Simulation summary

crystal; symmetry; theory; number of electrons in occupied 5d states per La atom; normalized first moment of the occupied La 5d projected density of states about EF [eV]; number of electrons in occupied 4f states per La atom; normalized first moment of the occupied La 4f projected density of states about EF [eV]; number of electrons in occupied 3d states per Zn atom; normalized first moment of the occupied Zn 3d projected density of states about EF [eV]
La2Zn4Al3Ge; P-4m2; r2SCAN; 2.5; -2.25; 0.2; -1.55; 9.9; -7.66